Calculated properties

We ran r2SCAN+U on Ba4Mn3TiO12 (barium manganese titanium oxide) (space group R-3m, rhombohedral) (calculated at 600 K) and found that its frequency below which heat is carried in 100 nm grains (50%) is 70 cm-1 and its frequency below which heat is carried in 100 nm grains (90%) is 322 cm-1.